LiFeO2 in I-42d by PBE+U -> net magnetization 0.00 μ_B/atom
Ce2MgGe2 in P4/mbm by DFT (r2SCAN) (remark: the magnetic order is undecided) -> net magnetization 0.42 μ_B/atom
Zr2ReRh in Fm-3m by r²SCAN+rVV10 -> net magnetization 0.00 μ_B/atom
SmLiB4O8 in P21212 by r²SCAN+rVV10 (remark: 4f moments left out) -> net magnetization 0.00 μ_B/atom
Sn2SrF6 in Cmcm by r²SCAN+rVV10 -> net magnetization 0.00 μ_B/atom
SrBaK2As2 in P21/m by r²SCAN+rVV10 -> net magnetization 0.00 μ_B/atom
Ti2SbP in P63/mmc by DFT (r2SCAN) -> net magnetization 0.00 μ_B/atom
Bi4Pt in P4/nbm by r²SCAN+rVV10 -> net magnetization 0.00 μ_B/atom